Simulation summary

optB88-vdW gives orthorhombic Ca4MgTeS4 (space group Immm) a volume of the conventional unit cell of 478.4 Å³ and a number of atoms in the cell of 20.